Calculated properties

DFT-LDA run on Mo₂NbSnS₈ [Amm2] finished: density of states within about 0.4 eV of the Fermi level = 0.470 states/eV per atom
r2SCAN meta-GGA run on Au₅Zn₄Bi [P4/mmm] finished: formation energy = -0.13 eV per atom
r2SCAN meta-GGA run on Mn₂FeCo [P4mm] finished: volume = 12.4 Å³ per atom
r2SCAN+rVV10 run on RhGeTe4 [C2/m] finished: permittivity at 633 nm (ε1) = -3.8, permittivity at 633 nm (ε2) = 26
r2SCAN meta-GGA run on AuSn₅P₄ [I4/mmm] finished: permittivity at 633 nm (ε1) = -15, permittivity at 633 nm (ε2) = 32
r2SCAN+rVV10 shifted to the HSE06 gap run on K₂Sn₂S₅ [C2/c] finished: computed onset above band gap = 0.24 eV, onset of direct absorption at 10 per μm = 3.08 eV, direct absorption at 589 nm = 0.00 per μm, efficiency of an ideal solar cell 0.5 μm thick by direct absorption = 8.6 %
r2SCAN meta-GGA run on ZnP₂ (zinc diphosphide) [Pna2₁] finished: electron effective mass = 0.56 electron masses
r2SCAN meta-GGA run on K₂MgH₄ [I4/mmm], evaluated at temperature T = 300 K finished: frequency below which heat is carried (50%) = 62 cm-1, frequency below which heat is carried (90%) = 124 cm-1
r2SCAN meta-GGA run on 6H-BaTcO₃, evaluated at temperature T = 600 K finished: lattice thermal conductivity = 2.8 W/(m K), isotopically pure lattice thermal conductivity = 2.8 W/(m K), lattice thermal conductivity in 100 nm grains = 2.3 W/(m K), lattice thermal diffusivity = 0.97 mm²/s, isochoric heat capacity = 2.88 MJ/(m³ K), heat capacity weighted anharmonic linewidth percent of frequency = 3.3
r2SCAN meta-GGA run on Ba₈ZnGe₂ [C2/m] finished: electrons per atom (filled shells, Ge 4p) = 4.3, band centre from the Fermi level (filled shells, Ge 4p) = -1.42 eV
r2SCAN+rVV10 run on CrVS₄ [P6̄m2] finished: site moments (V) = 0.90 μB
r2SCAN+rVV10 run on cubic YZn(110)/cubic C(110) interface finished: shortest distance across = 2.04 Å
DFT (PBEsol) run on Mg9InGa2 [P4/mmm] (remark: without LO-TO splitting) finished: highest zone-center phonon = 267 cm⁻¹
r2SCAN meta-GGA run on PdPt₃In₄ [R3] finished: interband ε2 (0.5 eV) = 29, interband ε2 (0.75 eV) = 36, interband ε2 (1 eV) = 48, interband ε2 (1.25 eV) = 39, interband ε2 (1.5 eV) = 31, interband ε2 (2 eV) = 23
r2SCAN meta-GGA run on Mn₃CoGa₄ [P4/mmm] (remark: doubtful) finished: formation energy = -0.21 eV per atom
r2SCAN+rVV10 run on BiGeRuO₇ [Cmc2₁] finished: density = 6.22 g/cm³, energy above competing phases = 194 meV/atom, cohesive energy = 4.46 eV/atom